Task: estimate the r²SCAN+U result for K2SrV3F12 (C2/m).
Answer: ΔE_hull 26 meV per atom and density 3.09 g/cc

Q: What does r²SCAN give for monoclinic cadmium tellurite?
A: The ΔE_hull is 0.0 meV per atom, the atomisation energy per atom is 3.61 eV per atom, the density is 6.30 g/cc and the E_form (SOC) is -1.227 eV per atom.
As measured, CdTeO3 (cubic) has a density of 5.99 g/cm³. As measured, CdTeO3 (phase not stated) has a formation enthalpy of -645.6 kJ/mol (crystalline).

Task: estimate the r²SCAN result for La2TcO6 (P2_1/c).
Answer: ΔE_hull 42 meV per atom, atomisation energy per atom 6.25 eV per atom and density 5.89 g/cc

Q: What does r²SCAN give for Li4Sn3S8 (R-3m)?
A: The ΔE_hull is 13 meV per atom, the atomisation energy per atom is 3.58 eV per atom, the density is 3.49 g/cc and the E_form (SOC) is -0.924 eV per atom.

Task: estimate the r²SCAN result for NaMnS2 (Pmn2_1).
Answer: ΔE_hull 0.0 meV per atom, atomisation energy per atom 3.70 eV per atom and density 3.10 g/cc

Q: What does r²SCAN+U give for Mn2InPaO6 (R3)?
A: The ΔE_hull is 48 meV per atom, the density is 7.01 g/cc and the E_form (SOC) is -2.646 eV per atom.

Q: What does r²SCAN give for SrNdIO6 (P-31c) (remark: 4f levels left out)?
A: The ΔE_hull is 64 meV per atom, the density is 5.34 g/cc and the E_form (SOC) is -1.987 eV per atom.

Q: What does r²SCAN+rVV10 give for BiSbTe3 (P2/m)?
A: The ΔE_hull is 0.0 meV per atom, the atomisation energy per atom is 2.77 eV per atom, the density is 6.97 g/cc and the E_form (SOC) is -0.157 eV per atom.

Q: What does r²SCAN+U give for NaZr2VF11 (C2/m)?
A: The ΔE_hull is 0.0 meV per atom and the density is 3.55 g/cc.

Q: What does r²SCAN+U give for SrVF6 (P-1)?
A: The ΔE_hull is 0.0 meV per atom and the density is 4.19 g/cc.

Q: What does r²SCAN+rVV10 give for C5H8N2O4S (P2_1/c)?
A: The ΔE_hull is 152 meV per atom, the atomisation energy per atom is 4.60 eV per atom and the density is 1.73 g/cc.

Q: What does r²SCAN+rVV10 give for Na2PmHoSe4 (P2/m) (remark: 4f levels left out)?
A: The ΔE_hull is 4 meV per atom and the density is 5.44 g/cc.

Q: What does r²SCAN+rVV10 give for KHgPdCl6 (C2)?
A: The ΔE_hull is 73 meV per atom, the atomisation energy per atom is 2.61 eV per atom, the density is 3.71 g/cc and the E_form (SOC) is -1.057 eV per atom.

Task: estimate the r²SCAN+U result for PbAc2NiO6 (C2/m).
Answer: ΔE_hull 26 meV per atom, density 9.58 g/cc and E_form (SOC) -2.449 eV per atom

Task: estimate the r²SCAN result for antiferroelectric potassium cyanide.
Answer: ΔE_hull 121 meV per atom, atomisation energy per atom 4.79 eV per atom and density 1.60 g/cc
In experiments on KCN (Fm-3m), the density is 1.55 g/cm³.

Task: estimate the r²SCAN+U result for Ni4GeVO8 (I-4m2).
Answer: ΔE_hull 8 meV per atom and density 5.73 g/cc

Q: What does r²SCAN+rVV10 give for GdIrI6 (C2)?
A: The ΔE_hull is 61 meV per atom, the atomisation energy per atom is 3.41 eV per atom, the density is 6.13 g/cc and the E_form (SOC) is -0.813 eV per atom.

Q: What does r²SCAN+U give for CsScPuBr6 (P312)?
A: The ΔE_hull is 19 meV per atom and the density is 3.96 g/cc.

Q: What does r²SCAN+rVV10 give for Hg2SnBr2 (R-3m)?
A: The ΔE_hull is 135 meV per atom, the atomisation energy per atom is 1.95 eV per atom, the density is 6.67 g/cc and the E_form (SOC) is -0.331 eV per atom.

Q: What does r²SCAN give for Tb3ONSe2 (C2/m) (remark: 4f levels left out)?
A: The ΔE_hull is 2 meV per atom and the density is 7.52 g/cc.

Task: estimate the r²SCAN result for K2Pt(CN)4Cl2 (P2_1/c).
Answer: ΔE_hull 360 meV per atom, atomisation energy per atom 4.92 eV per atom, density 2.84 g/cc and E_form (SOC) -0.337 eV per atom

Q: What does r²SCAN+rVV10 give for PrHIBr (P-3m1) (remark: 4f levels left out)?
A: The ΔE_hull is 3 meV per atom, the density is 5.42 g/cc and the E_form (SOC) is -1.588 eV per atom.

Task: estimate the r²SCAN+rVV10 result for KCeBr4 (C2/m).
Answer: ΔE_hull 86 meV per atom, atomisation energy per atom 3.93 eV per atom and density 3.77 g/cc

Task: estimate the r²SCAN+rVV10 result for BaScTe3 (C2/m).
Answer: ΔE_hull 137 meV per atom, atomisation energy per atom 4.25 eV per atom, density 5.17 g/cc and E_form (SOC) -1.452 eV per atom